Calculated properties

formula  symmetry  method  energy above hull [meV/atom]  cohesive energy [eV/atom]  states at Fermi level [per eV per atom]  unenhanced Sommerfeld coefficient [mJ/(mol K²)]  density [g/cm³]
La₂RuC  #71  r²SCAN+rVV10  122  5.93  0.72  6.80  6.19